First-principles data

At the r2SCAN+U level, NaCe2Br6 (P-31m) shows an energy above hull of 45 meV/atom and a density of 3.99 g/cm³.
Experimentally, VPuO3 (perovskite, Pnma) has a density of 9.465 g/cm³ (from unit-cell volume). According to r2SCAN+U, VPuO3 (P-1) has an energy above hull of 0.0 meV/atom, a density of 9.67 g/cm³ and a formation energy with spin-orbit coupling of -3.060 eV/atom.
According to r2SCAN+U, K2PbNiF6 (Pmmn) has an energy above hull of 62 meV/atom, a density of 4.52 g/cm³ and a formation energy with spin-orbit coupling of -2.608 eV/atom.
According to r2SCAN+U, FeSr2O3 (Immm) has an energy above hull of 6 meV/atom and a density of 5.15 g/cm³.
According to r2SCAN+rVV10, Ba3Rb2Br8 (C2/m) has an energy above hull of 114 meV/atom, a cohesive energy of 3.82 eV/atom and a density of 3.37 g/cm³.
According to r2SCAN+rVV10, C6H6ClNO2 (P21/m) has an energy above hull of 196 meV/atom, a cohesive energy of 4.90 eV/atom and a density of 1.58 g/cm³.
According to r2SCAN+rVV10, CeLa3Na4S8 (R-3m) has an energy above hull of 0.0 meV/atom, a cohesive energy of 5.00 eV/atom and a density of 3.76 g/cm³.
At the DFT (r2SCAN) level, ZnCaSiO4 (Cmcm) shows an energy above hull of 54 meV/atom, a cohesive energy of 5.55 eV/atom and a density of 3.90 g/cm³.